r2SCAN run on Zr₂Ni₃Pt₃ (space group Pmmm) finished: EFG tensor eigenvalue V_zz for Zr = -2.17 ×10²¹ V/m², η_Q(Zr) = 0.93, modulus of the zirconium nuclear quadrupole coupling e²Qq/h = 9.23 MHz, highest pure quadrupole resonance frequency of zirconium = 2.47 MHz
r2SCAN run on BaPdRhO₆ (space group P312) finished: EFG tensor eigenvalue V_zz for Ba = -12.6 ×10²¹ V/m², η_Q(Ba) = 0.00, modulus of the barium nuclear quadrupole coupling e²Qq/h = 72.1 MHz, highest pure quadrupole resonance frequency of barium = 36.0 MHz, EFG tensor eigenvalue V_zz for Rh = 4.25 ×10²¹ V/m², η_Q(Rh) = 0.00
r²SCAN+rVV10 run on C₁₂H₈Cl₃NO₂S (space group P1̄) finished: EFG tensor eigenvalue V_zz for N = -10.9 ×10²¹ V/m², η_Q(N) = 0.30, modulus of the nitrogen nuclear quadrupole coupling e²Qq/h = 5.39 MHz, highest pure quadrupole resonance frequency of nitrogen = 4.45 MHz, EFG tensor eigenvalue V_zz for S = 3.48 ×10²¹ V/m², η_Q(S) = 0.37
r2SCAN run on Nb₂C (space group Pnnm) finished: EFG tensor eigenvalue V_zz for Nb = -7.94 ×10²¹ V/m², η_Q(Nb) = 0.69, modulus of the niobium nuclear quadrupole coupling e²Qq/h = 61.4 MHz, highest pure quadrupole resonance frequency of niobium = 9.83 MHz, EFG tensor eigenvalue V_zz for C = -0.69 ×10²¹ V/m², η_Q(C) = 0.55
r²SCAN+U run on SmCrTeO₆ (space group P3̄1c) finished: EFG tensor eigenvalue V_zz for Cr = 0.94 ×10²¹ V/m², η_Q(Cr) = 0.02, modulus of the chromium nuclear quadrupole coupling e²Qq/h = 3.40 MHz, highest pure quadrupole resonance frequency of chromium = 1.70 MHz, EFG tensor eigenvalue V_zz for Te = 2.98 ×10²¹ V/m², η_Q(Te) = 0.04
r2SCAN run on CsPb(BF₄)₃ (space group Cm) finished: EFG tensor eigenvalue V_zz for Cs = -5.99 ×10²¹ V/m², η_Q(Cs) = 0.32, modulus of the cesium nuclear quadrupole coupling e²Qq/h = 0.497 MHz, highest pure quadrupole resonance frequency of cesium = 0.105 MHz, EFG tensor eigenvalue V_zz for Pb = 4.64 ×10²¹ V/m², η_Q(Pb) = 0.38
r2SCAN run on CuIn (space group Cmcm) finished: EFG tensor eigenvalue V_zz for Cu = 3.47 ×10²¹ V/m², η_Q(Cu) = 0.15, modulus of the copper nuclear quadrupole coupling e²Qq/h = 18.5 MHz, highest pure quadrupole resonance frequency of copper = 9.26 MHz, EFG tensor eigenvalue V_zz for In = -5.16 ×10²¹ V/m², η_Q(In) = 0.52
r2SCAN run on Rh2As (space group Pnma) finished: EFG tensor eigenvalue V_zz for As = -5.24 ×10²¹ V/m², η_Q(As) = 0.18, modulus of the arsenic nuclear quadrupole coupling e²Qq/h = 39.4 MHz, highest pure quadrupole resonance frequency of arsenic = 19.8 MHz
r2SCAN run on La₂Au₄Zn₃Ga (space group P4̄m2) finished: EFG tensor eigenvalue V_zz for La = 3.16 ×10²¹ V/m², η_Q(La) = 0.58, modulus of the lanthanum nuclear quadrupole coupling e²Qq/h = 15.7 MHz, highest pure quadrupole resonance frequency of lanthanum = 3.25 MHz, EFG tensor eigenvalue V_zz for Ga = -1.94 ×10²¹ V/m², η_Q(Ga) = 0.00
r2SCAN run on ScWMo₂ (space group Imm2) finished: EFG tensor eigenvalue V_zz for Sc = 1.73 ×10²¹ V/m², η_Q(Sc) = 0.16, modulus of the scandium nuclear quadrupole coupling e²Qq/h = 9.20 MHz, highest pure quadrupole resonance frequency of scandium = 1.97 MHz, EFG tensor eigenvalue V_zz for W = 13.5 ×10²¹ V/m², η_Q(W) = 0.20
r2SCAN run on LaFeSi (space group P4/nmm) finished: EFG tensor eigenvalue V_zz for La = 3.41 ×10²¹ V/m², η_Q(La) = 0.12, modulus of the lanthanum nuclear quadrupole coupling e²Qq/h = 17.0 MHz, highest pure quadrupole resonance frequency of lanthanum = 3.64 MHz, EFG tensor eigenvalue V_zz for Fe = 0.76 ×10²¹ V/m², η_Q(Fe) = 0.98
r2SCAN run on SrEuH2Br2 (space group P4mm) finished: EFG tensor eigenvalue V_zz for Sr = 1.95 ×10²¹ V/m², η_Q(Sr) = 0.00, modulus of the strontium nuclear quadrupole coupling e²Qq/h = 14.4 MHz, highest pure quadrupole resonance frequency of strontium = 2.39 MHz, EFG tensor eigenvalue V_zz for Eu = 5.48 ×10²¹ V/m², η_Q(Eu) = 0.00